According to r2SCAN+rVV10, a-Si50Sb11Te20Se19 (remark: a learned potential made the glass) has a density of 3.893 g/cm³, a Young's modulus of 33.8 GPa, a mean coordination of 3.12, a mean bond length of 2.451 Å and a formation energy of -0.0285 eV/atom. According to DFT-r2SCAN, tetragonal Al4La in I4/mmm has a mean Bader basin volume (La) of 24.0 Å³ and a mean Bader basin volume (Al) of 20.5 Å³. According to PBEsol+DMFT, Cu5ZnO8 in I-4m2 has a largest lasting moment of a d shell in the paramagnet of 0.844 μB and a largest instantaneous moment of a d shell of 1.157 μB. At the r2SCAN+rVV10 level, I4/mcm W5Si3(110) on P21/c PrCuS2(001) shows a shortest distance across of 2.43 Å and an interface dipole of 0.39 eV.